Computed values

Measurements on ZnSO4 (orthorhombic, Pnma) find a formation enthalpy of -978.2 kJ/mol (298 K). r2SCAN meta-GGA gives ZnSO4 (space group No. 152) (no spin) a ΔEf of -1.56 eV atom⁻¹.
DFT (PBE) gives Y2(CN2)3 (space group No. 12) a ΔEf of -0.77 eV atom⁻¹.
HSE06 hybrid DFT gives Li2SnO3 (space group No. 15) a ΔEf of -1.92 eV atom⁻¹.
r2SCAN meta-GGA gives NbNi2Zn (space group No. 225) a ΔEf of -0.23 eV atom⁻¹.
DFT (PBEsol) predicts that ZrCO4 (space group No. 141) has a ΔEf of -2.40 eV atom⁻¹.
r2SCAN+D4 predicts that AsCl3 (space group No. 19) has a ΔEf of -0.89 eV atom⁻¹.
PET-OMat-S (machine-learned potential) predicts that RuCoSi2 (space group No. 123) has a ΔEf of -0.50 eV atom⁻¹.
rSCAN gives WHfSi (space group I4mm) a ΔEf of -0.23 eV atom⁻¹.